First-principles data

Crystal, Functional, Interface energy [J/m²]
Zr₃Au deposited on Si(110), r2SCAN meta-GGA, -0.76
Hf₅Ge₃ deposited on Si(111), r2SCAN meta-GGA, 0.682
Nb₃Os deposited on 6H-SiC(000-1), r2SCAN meta-GGA, 1.71
NiSi₂ deposited on F-terminated diamond(111), r2SCAN meta-GGA, -4.60
RhO₂ deposited on c-BN(001), r2SCAN meta-GGA, -2.29
Hf₂Cu deposited on H-terminated diamond(110), r2SCAN meta-GGA, 1.09
ZrSi₂ deposited on AlGaAs₂(110), r2SCAN meta-GGA, 0.82
Zr on AlGaAs2(001), r2SCAN meta-GGA, -1.40
W on H-terminated diamond(111), r2SCAN meta-GGA, 2.59
Ru₂B₃ deposited on AlAs(001), r2SCAN meta-GGA, 1.49
CaSi on InGaAs2(110), r2SCAN meta-GGA, -0.28
Au₂Bi deposited on ZnO(0001), r2SCAN meta-GGA, 0.79
NiZn deposited on H-terminated diamond(110), r2SCAN meta-GGA, 0.29
Rh₂Sn deposited on AlN(000-1), r2SCAN meta-GGA, 2.27
VPt deposited on c-BN(110), r2SCAN meta-GGA, 3.71
TaIr deposited on Si(110), r2SCAN meta-GGA, 0.52
Be on InP(110), r2SCAN meta-GGA, 1.63
NbB on 3C-SiC(110), r2SCAN meta-GGA, 2.79
IrSi deposited on BeTe(110), r2SCAN meta-GGA, 1.55
AgZn deposited on Ge(001), r2SCAN meta-GGA, 0.84
ScRu deposited on Si(111), r2SCAN meta-GGA, -0.80
"Hf3Si2 on Si(001), with segregated Er", r2SCAN meta-GGA, 0.65
RuGa deposited on β-Ga₂O₃(001), r2SCAN meta-GGA, 1.09
CoGa deposited on AlAs(001), r2SCAN meta-GGA, 1.10
Hf₂Ga₃ deposited on AlN(0001), r2SCAN meta-GGA, 2.09
YIr₂ deposited on ZnO(0001), r2SCAN meta-GGA, -3.03
LaIr₂ deposited on c-BN(001), r2SCAN meta-GGA, 3.03
PtGe₂ deposited on AlGaAs₂(110), r2SCAN meta-GGA, 0.707
PdBi2 on AlGaN2(000-1), r2SCAN meta-GGA, 2.12
Cr3Ge on In2AsP(001), r2SCAN meta-GGA, 1.48
"NiSi₂ deposited on Si(001), with P segregation", r2SCAN meta-GGA, 0.54
"Rh2Si on Si(001), with segregated As", r2SCAN meta-GGA, 0.40